PET-OMat-S (machine-learned potential) run on monoclinic NiSi8Ti7 (space group Pm, no. 6) finished: volume of the conventional unit cell (16 atoms) = 233.9 Å³
DFT (r2SCAN) run on cubic Ba4O12Sc3U (space group Im-3m, no. 229) finished: unit cell volume = 594.4 Å³, number of atoms in the cell = 40